Within r2SCAN with spin–orbit coupling, As1 Pd1 Tb1 in Pnma, No. 62 (remark: The undoped crystal's own electrons and holes change the coefficient by 10 μV/K or more up to 10¹⁹ per cm³ at 300 K, up to 10²⁰ at 600 K and up to 10²⁰ at 900 K, and the second set's often at heavier doping and lower temperature too. Those values, of which some even have their sign reversed, hang on the overlap, and on giving electrons and holes the same relaxation time. r2SCAN can close a real gap. In the DFT code and without spin-orbit coupling, HSE06 gives these bands no gap) is found to have a 300 K thermoelectric power (TEP) without doping of 5 μV K⁻¹, a 600 K thermoelectric power (TEP) without doping of -8 μV K⁻¹ and a 900 K thermoelectric power (TEP) without doping of -22 μV K⁻¹.